a photodiode's simulation (drift-diffusion, with HSE06's gap and AMSET on r²SCAN's bands) gives ZnAl2GeN4 (Pmn21) (wavelength: 193, thickness: 2000, diameter: 80, bias: 5, gap: HSE06, bands: semilocal) a photodiode f_3dB of 13.76 GHz, a quantum efficiency η at λ = 193 nm of 100 %, a bandwidth-efficiency product (BEP) of 13.76 GHz and a photocurrent density at saturation of 1393.1 A/cm².